Simulation summary

Pd₇ZnSb₂As₂ [No. 139] was studied in r2SCAN meta-GGA, where its optical absorption per unit volume of a small spherical particle in water between 400 and 700 nm equals 17 μm²/μm³ and its optical absorption per unit volume of a small spherical particle in water between 700 and 1350 nm equals 3.6 μm²/μm³.